First-principles data

Ge1 Na1 Nd3 S7 [P6<sub>3</sub>, No. 173] was studied in r²SCAN, where its d<sub>NN</sub>(Ge–S) equals 2.18 Å, its d<sub>NN</sub>(Na–S) equals 2.74 Å and its d<sub>NN</sub>(Nd–S) equals 2.88 Å.
Pt1 S2 Se1 Sn1 Te1 [C2/m, No. 12] (+1.2% uniaxial strain parallel to [010]) was studied in rVV10, where its lowest optical-branch frequency at the BZ center (negative for an imaginary mode) equals 60.89 cm^-1.
Ir1 Pd3 Zn4 [P4/mmm, No. 123] was studied in r²SCAN+SOC, where its volume equals 14 A^3/atom.
Within r²SCAN with HSE06 band edges, a Cl atom occupying a Se lattice site in pyrite-type MgSe<sub>2</sub> [Pa-3, No. 205] (remark: further charges may be stable) is found to have an emission FWHM at room temperature for electron capture in charge state 0 of 0.37 eV.
Mg2 Ru1 Si1 [P6<sub>3</sub>/mmc, No. 194] was studied in r²SCAN, where its width of the photon-energy range with hyperbolic dispersion equals 0.00 eV and its interband ε<sub>2</sub> averaged over 800–2500 nm equals 12.
Within OFR2, Fe2 Pt1 Rh5 [I4/mmm, No. 139] is found to have a near-Fermi-level density of states (DOS, window half-width ≈ 0.2 eV) of 0.882 states/eV per atom, a spin polarization near the Fermi level of 13.12 % and a largest single-site spin moment (m<sub>max</sub>) of 3.145 μ_B.
B2 Ba1 Ca1 O6 Sr1 [Cm, No. 8] was studied in r²SCAN, where its E<sub>f</sub> equals -3.1 eV atom⁻¹.
Within r²SCAN, the (0001) surface of Ca3N2 [R-3c] is found to have a vacuum work function of 2.6 eV.
YPt2Si [Pnma] was studied in r²SCAN, where its E<sub>f</sub> equals -1.2 eV atom⁻¹.
La1 Sb1 Sc1 [P4/nmm, No. 129] was studied in r²SCAN+rVV10, where its small-sphere absorption in water over the 400–700 nm range equals 15 μm²/μm³ and its small-sphere absorption in water over the 700–1350 nm range equals 7.7 μm²/μm³.
A neutral He interstitial defect in C3 O3 Rb1 [C2/m, No. 12] (supercell of 28 atoms) was studied in r²SCAN, where its absorption edge at α = 10 μm⁻¹ equals 1.273 eV, its R(589 nm) equals 42.51 %, its refractive index n (λ = 589 nm) equals 1.021, its optical extinction coefficient at a wavelength of 589 nm equals 1.737, its refractive index n (λ = 193 nm) equals 1.321 and its optical extinction coefficient at a wavelength of 193 nm equals 0.042.
The (100) surface of FeCo5Ga6 [Immm] was studied in r²SCAN, where its vacuum work function equals 4.7 eV.